[r2SCAN meta-GGA] PdTi4Zn (space group P4/mmm): superconducting gap Δ = 0.056 meV, London penetration depth λL = 65 nm, superconducting coherence length = 880 nm, electronic heat capacity coefficient renormalised by electron-phonon coupling = 14 mJ/(K² mol of formula units), density of states at the Fermi level for both spins = 0.72 per eV per atom, plasma energy ħω_p = 3.6 eV
[PBEsol + spin-orbit coupling] Au2In3RhY3 (space group P-62m): superconducting gap Δ = 0.070 meV, London penetration depth λL = 71 nm, superconducting coherence length = 790 nm, electronic heat capacity coefficient renormalised by electron-phonon coupling = 19 mJ/(K² mol of formula units), density of states at the Fermi level for both spins = 0.62 per eV per atom, plasma energy ħω_p = 3.4 eV